Q: What does r2SCAN+rVV10 give for C₁₀H₆Br₆HgN₂ (C2/m, monoclinic)?
A: The volume of the unit cell is 1598 Å³ and the number of formula units Z is 4.

Q: What does PBEsol give for Sr₂ThS₄ (Cmmm, orthorhombic)?
A: The conventional cell volume (Z = 2) is 423.7 Å³.

Q: What does MACE-MPA-0 (machine-learned potential) give for ZnCuSn₂O₆ (R3, rhombohedral)?
A: The conventional cell volume (hexagonal axes) is 349.5 Å³ and the number of atoms in the cell is 30.

Task: estimate the r2SCAN result for InGaAl4Bi4P2 (Cm).
Answer: unit-cell volume 687.4 Å³ and number of formula units Z 2

Q: What does r2SCAN give for Si (silicon) (P2₁/m, monoclinic)?
A: The unit cell volume (10 atoms) is 207.5 Å³.

Task: estimate the r2SCAN result for NaY₃SiS₇ (P6₃, hexagonal).
Answer: unit cell volume (24 atoms) 491.8 Å³

Q: What does PBEsol give for KLuS₂ (potassium lutetium sulfide) (R-3m, rhombohedral)?
A: The unit cell volume (hexagonal axes, 12 atoms) is 287.3 Å³.

Q: What does HSE06 give for Cs₂NaAsBr₂Cl₄ (I4/mmm, tetragonal)?
A: The volume of the unit cell (Z = 2) is 633.6 Å³ and the volume per atom is 31.68 Å³.

Q: What does r2SCAN+rVV10 give for VIr₇ (P-6m2, hexagonal)?
A: The unit cell volume (8 atoms) is 111.3 Å³.

Task: estimate the PBE result for KBiHf₂S₆ (P4/mmm, tetragonal).
Answer: volume of the unit cell (10 atoms) 245.1 Å³

Task: estimate the PET-OMAD-S (machine-learned potential) result for Ti2SiN (R-3m).
Answer: unit cell volume (hexagonal axes) 145.8 Å³ and number of formula units Z 3

Q: What does LDA give for InBNP (P3m1, trigonal)?
A: The cell volume (8 atoms) is 105.2 Å³.

Task: estimate the r2SCAN result for MoNi₄Pt₅ (P4/mmm, tetragonal).
Answer: unit cell volume (Z = 1) 135.2 Å³ and volume per atom 13.52 Å³

Q: What does PET-OMAD-S (machine-learned potential) give for spinel CoNi2S4 (Fd-3m)?
A: The cell volume V is 787.7 Å³, the number of atoms in the cell is 56 and the volume per atom is 14.07 Å³.

Task: estimate the HSE06 result for V₃Al (P6₃/mmc, hexagonal).
Answer: unit cell volume 110.0 Å³, number of atoms in the cell 8 and volume per atom 13.74 Å³

Q: What does PBEsol give for HfZr₃C₄ (Pm-3m, cubic)?
A: The volume of the conventional unit cell is 100.8 Å³ and the number of atoms in the cell is 8.